V3NiP2 (space group Pm) by r2SCAN → V 3d electron count per atom (filled states) 4.1, vanadium 3d band centre (filled states only, Fermi level at zero) -2.38 eV, Ni 3d electron count per atom (filled states) 8.8, nickel 3d band centre (filled states only, Fermi level at zero) -2.89 eV, P 3p electron count per atom (filled states) 3.8, phosphorus 3p band centre (filled states only, Fermi level at zero) -5.48 eV
IrHfBa2O6 (space group Fm-3m) by r2SCAN → Ba 5p electron count per atom (filled states) 5.9, barium 5p band centre (filled states only, Fermi level at zero) -11.97 eV, Hf 5d electron count per atom (filled states) 1.9, hafnium 5d band centre (filled states only, Fermi level at zero) -4.51 eV, Ir 5d electron count per atom (filled states) 6.7, iridium 5d band centre (filled states only, Fermi level at zero) -3.56 eV